DFT results

AgScS2 (P3m1, No. 156), element: Ag; r²SCAN+rVV10, harmonic, at constant volume; r2SCAN harmonic phonon heat capacity at 298 K 91.6 J/(mol K)
Ti4AuGeC2 (P-6m2); r2SCAN; energy above the convex hull 34 meV per atom; cohesive energy of the solid 5.97 eV per atom; density of states at the Fermi level 0.59 per eV per atom; bare electronic specific heat coefficient γ 11.12 mJ/(mol K²); mass per unit volume 7.42 g/cm³; DFT+SOC formation energy -0.824 eV per atom
Mg17In12 (I-43m, No. 217); r2SCAN; energy above the convex hull 47 meV per atom; cohesive energy of the solid 2.08 eV per atom; density of states at the Fermi level 0.37 per eV per atom; bare electronic specific heat coefficient γ 25.2 mJ/(mol K²); mass per unit volume 4.43 g/cm³
Na(CH4ON2)Cl·H2O (C2, No. 5); r²SCAN+rVV10; vibrational contribution to the entropy at 50 K 25 J/(mol K); vibrational contribution to the entropy at 100 K 70 J/(mol K); vibrational contribution to the entropy at 200 K 147 J/(mol K); vibrational contribution to the entropy at 298 K 208 J/(mol K); vibrational contribution to the entropy at 600 K 344 J/(mol K); vibrational contribution to the entropy at 1000 K 467 J/(mol K)
Cu3ZnFe4O12 (Im-3, No. 204); r²SCAN+U; energy above the convex hull 156 meV per atom; density of states at the Fermi level 0.08 per eV per atom; bare electronic specific heat coefficient γ 3.8 mJ/(mol K²); mass per unit volume 5.71 g/cm³
Mg3PtCu2 (P-3m1); r2SCAN; energy above the convex hull 61 meV per atom; cohesive energy of the solid 3.47 eV per atom; density of states at the Fermi level 0.31 per eV per atom; bare electronic specific heat coefficient γ 4.38 mJ/(mol K²); mass per unit volume 7.15 g/cm³; DFT+SOC formation energy -0.358 eV per atom
Ba2Si3O8 (P2_1, No. 4); r2SCAN; heat capacity at 50 K and constant volume 52 J/(mol K); heat capacity at 100 K and constant volume 107 J/(mol K); heat capacity at 200 K and constant volume 177 J/(mol K); heat capacity at 298 K and constant volume 220 J/(mol K); heat capacity at 600 K and constant volume 283 J/(mol K); heat capacity at 1000 K and constant volume 308 J/(mol K); vs measured: Ba2Si3O8 (P21/c): heat capacity 223.7 J/(mol K) (296.29 K)
TaMoIr6 (P-6m2, No. 187); r2SCAN; energy above the convex hull 2 meV per atom; cohesive energy of the solid 7.59 eV per atom; density of states at the Fermi level 0.44 per eV per atom; bare electronic specific heat coefficient γ 8.32 mJ/(mol K²); mass per unit volume 20.34 g/cm³; DFT+SOC formation energy -0.549 eV per atom
B2 PdAl; PBEsol; average linear thermal expansion coefficient at 300 K 13.25 ppm/°C; macroscopic Grüneisen parameter at 300 K 2.493; heat capacity Cp at 300 K 48.00 J/(mol K); S_298.15 65.04 J/(mol K)
Zr3Pd2Al7 (R-3m); r2SCAN; energy above the convex hull 16 meV per atom; cohesive energy of the solid 4.93 eV per atom; density of states at the Fermi level 0.27 per eV per atom; bare electronic specific heat coefficient γ 7.7 mJ/(mol K²); mass per unit volume 5.53 g/cm³
C4H8Cl2NpO3 (C2/c, No. 15); r²SCAN+rVV10; heat capacity at 50 K and constant volume 59 J/(mol K); heat capacity at 100 K and constant volume 113 J/(mol K); heat capacity at 200 K and constant volume 164 J/(mol K); heat capacity at 298 K and constant volume 200 J/(mol K); heat capacity at 600 K and constant volume 293 J/(mol K); heat capacity at 1000 K and constant volume 356 J/(mol K)
Cs4CuSb2Br12 (C2/m, No. 12); r²SCAN+U+rVV10; energy above the convex hull 0.0 meV per atom; density of states at the Fermi level 0.15 per eV per atom; bare electronic specific heat coefficient γ 6.5 mJ/(mol K²); mass per unit volume 4.65 g/cm³; DFT+SOC formation energy -1.293 eV per atom
Sc4Os7Ge6 (Im-3m, No. 229); r2SCAN; energy above the convex hull 29 meV per atom; cohesive energy of the solid 6.14 eV per atom; density of states at the Fermi level 0.87 per eV per atom; bare electronic specific heat coefficient γ 34.7 mJ/(mol K²); mass per unit volume 12.02 g/cm³; DFT+SOC formation energy -0.482 eV per atom
La2ZnVO6 (P2_1/c, No. 14); r²SCAN+U; heat capacity at 50 K and constant volume 36 J/(mol K); heat capacity at 100 K and constant volume 94 J/(mol K); heat capacity at 200 K and constant volume 169 J/(mol K); heat capacity at 298 K and constant volume 204 J/(mol K); heat capacity at 600 K and constant volume 236 J/(mol K); heat capacity at 1000 K and constant volume 244 J/(mol K)
HfTi2Al4 (I4/mmm, No. 139); PBEsol+DMFT; γ 14.084 mJ/(mol K²)
HgIn4SnS8 (R3m, No. 160); r2SCAN; energy above the convex hull 73 meV per atom; cohesive energy of the solid 3.23 eV per atom; density of states at the Fermi level 0.24 per eV per atom; bare electronic specific heat coefficient γ 8.0 mJ/(mol K²); mass per unit volume 5.07 g/cm³; DFT+SOC formation energy -0.591 eV per atom
Co3CuAl2 (P3m1), at 4.5 GPa; PBEsol+DMFT; γ 40.722 mJ/(mol K²)
BaSrMgTe3 (Pnma, No. 62); r²SCAN+rVV10; vibrational contribution to the entropy at 50 K 51.0 J/(mol K); vibrational contribution to the entropy at 100 K 120.6 J/(mol K); vibrational contribution to the entropy at 200 K 211.8 J/(mol K); vibrational contribution to the entropy at 298 K 268.8 J/(mol K); vibrational contribution to the entropy at 600 K 371.4 J/(mol K); vibrational contribution to the entropy at 1000 K 447.6 J/(mol K)
Sc3Zr2N4 (R-3m); r2SCAN; energy above the convex hull 61 meV per atom; cohesive energy of the solid 6.60 eV per atom; density of states at the Fermi level 0.32 per eV per atom; bare electronic specific heat coefficient γ 6.84 mJ/(mol K²); mass per unit volume 5.23 g/cm³
Ca2InGa2 (Cmmm, No. 65); r2SCAN; energy above the convex hull 70 meV per atom; cohesive energy of the solid 2.97 eV per atom; density of states at the Fermi level 0.41 per eV per atom; bare electronic specific heat coefficient γ 4.80 mJ/(mol K²); mass per unit volume 4.56 g/cm³
Hg4CdSe5 (P3m1, No. 156); r²SCAN+rVV10; energy above the convex hull 25 meV per atom; cohesive energy of the solid 2.10 eV per atom; density of states at the Fermi level 0.005 per eV per atom; bare electronic specific heat coefficient γ 0.12 mJ/(mol K²); mass per unit volume 7.52 g/cm³; DFT+SOC formation energy -0.333 eV per atom
ZrPd2Au(1 0 0) surface (I4/mmm, No. 139), 4.0 Å film; PBEsol+DMFT; γ 12.456 mJ/(mol K²)
Zr5PtGa2 (I4/mcm, No. 140); r2SCAN; energy above the convex hull 65 meV per atom; cohesive energy of the solid 5.61 eV per atom; density of states at the Fermi level 0.94 per eV per atom; bare electronic specific heat coefficient γ 17.68 mJ/(mol K²); mass per unit volume 8.17 g/cm³; DFT+SOC formation energy -0.638 eV per atom
Ag5RhPt2 (P3m1); PBEsol+DMFT; γ 17.848 mJ/(mol K²)
LiGeBO4 (I-4, No. 82); r²SCAN, harmonic, at constant volume; r2SCAN harmonic phonon heat capacity at 298 K 105.7 J/(mol K)
Na5TeO6 (C2/m, No. 12); r2SCAN; energy above the convex hull 36 meV per atom; cohesive energy of the solid 3.64 eV per atom; density of states at the Fermi level 0.55 per eV per atom; bare electronic specific heat coefficient γ 15.5 mJ/(mol K²); mass per unit volume 3.79 g/cm³; DFT+SOC formation energy -1.573 eV per atom
PtNi (R-3m), +0.5% biaxial strain in the (11-20) plane; PBEsol+DMFT; γ 24.50 mJ/(mol K²); vs measured: unstrained Pt0.5Ni0.5 (alloy, disordered fcc, Fm-3m): Sommerfeld coefficient 12.81 mJ/(mol K²) (polycrystal, disordered, low-temperature specific heat)
Mo2Ni6Ir (Fmmm, No. 69); r2SCAN; energy above the convex hull 109 meV per atom; cohesive energy of the solid 5.14 eV per atom; density of states at the Fermi level 0.96 per eV per atom; bare electronic specific heat coefficient γ 20.34 mJ/(mol K²); mass per unit volume 11.32 g/cm³; DFT+SOC formation energy 0.005 eV per atom
Y2Rh6Si (Fm-3m, No. 225); r2SCAN; energy above the convex hull 2 meV per atom; cohesive energy of the solid 5.85 eV per atom; density of states at the Fermi level 0.80 per eV per atom; bare electronic specific heat coefficient γ 17.01 mJ/(mol K²); mass per unit volume 9.26 g/cm³
Co3Rh (Pm-3m, No. 221); PBEsol+DMFT; γ 56.60 mJ/(mol K²)
PbNbS2 (P63/mmc); r2SCAN; energy above the convex hull 0.0 meV per atom; cohesive energy of the solid 4.84 eV per atom; density of states at the Fermi level 0.30 per eV per atom; bare electronic specific heat coefficient γ 2.84 mJ/(mol K²); mass per unit volume 6.85 g/cm³; DFT+SOC formation energy -1.036 eV per atom
AlB4P4Sb (I-4, No. 82); r2SCAN; lowest Γ-point phonon frequency excluding acoustic modes (imaginary reported as negative) 196.7 cm^-1; average linear thermal expansion coefficient at 300 K 3.510 ppm/°C; macroscopic Grüneisen parameter at 300 K 0.720; heat capacity Cp at 300 K 170.1 J/(mol K); S_298.15 139.8 J/(mol K)